Computed values

At the r2SCAN+rVV10 level, ScCrN<sub>2</sub> (space group C2/m, #12) shows a volume of the unit cell (Z = 16) of 639.4 Å³.